Computed values

At the r²SCAN+rVV10 level, the potassium nickel arsenide K2NiAs2 (Cmcm) shows an energy above the ground-state hull of 0.0 meV atom⁻¹, a cohesive energy Ec of 3.10 eV per atom and a ρ_calc of 3.71 g/cm^3.
At the r²SCAN+rVV10 level, KZnInCl4 (P21/m) shows an energy above the ground-state hull of 10 meV atom⁻¹, a cohesive energy Ec of 3.07 eV per atom and a ρ_calc of 3.12 g/cm^3.